Calculated properties

Calculations on Sc$_{2}$RhSn$_{6}$ intermetallic (Cmmm, No. 65) (temperature: 1100, phases: both) with r²SCAN yield a melting enthalpy ΔH$_{m}$ at 1100 K from first-principles molecular dynamics of 153.0 kJ/mol, a DFT-MD volume difference at 1100 K (melt minus crystal, relative to the crystal) of 8.1 %, a liquid density at 1100 K from ab initio molecular dynamics of 6.37 g/cm3, an average atomic diffusion coefficient in the melt at 1100 K from ab initio molecular dynamics of 1.5 10⁻⁵ cm²/s, a g(E$_{F}$) of the melt at T = 1100 K from ab initio MD of 0.59 per eV and atom and a DFT-MD volume of the crystalline solid at 1100 K of 24.24 Å³ per atom.